Computed values

Compound & Symmetry & Theory & Remark & Net magnetic moment [μB per formula unit] \\
\hline
Na₂CoU₂(C₂O₄)₆·4H₂O & #2 & r2SCAN+U & - & 7.00 \\
MgMn₂P₂O₈ & #5 & r2SCAN+U & - & 0.00 \\
MnFe₂ZnN (manganese iron zinc nitride) & #123 & LDA & another spin order may be lower & 4.22 \\
Li-Tl compound Li₂Tl & #63 & PBE & - & 0.00 \\
Rb₃Bi₂Br₉ (rubidium bismuth bromide) & #164 & PBE & - & 0.00 \\
PdCoCrSrP₃ & #13 & r²SCAN & the magnetic order is undecided & 0.35 \\
Lu₃Ga₅O₁₂ garnet & - & HSE06 & - & 0.00 \\
VMnB₄ (vanadium manganese boride) & #191 & r²SCAN & - & 0.00 \\
yttrium oxide & #148 & HSE06 & - & 0.00 \\
Co-Cu-Al compound CoCuAl₅ & #160 & optPBE-vdW & another spin order may be lower & 0.56 \\
MgCu₂SiSeS₃ & #31 & r2SCAN+rVV10 & - & 0.00 \\
Gd-Cu-Zn compound GdCuZn₂ & #63 & r2SCAN+rVV10 & - & 7.6 \\
Zn-In-Bi compound Zn₃InBi₃ & #189 & r2SCAN+rVV10 & - & 0.00 \\
LiPbLuF₆ (lithium lead lutetium fluoride) & #174 & PBE0 & - & 0.00 \\
Ba₂CuSe₃ (barium copper selenide) & #71 & r²SCAN & - & 0.00 \\
Pd₃RuGe₂Si₂ & #99 & MGGAC & another spin order may be lower & 0.59 \\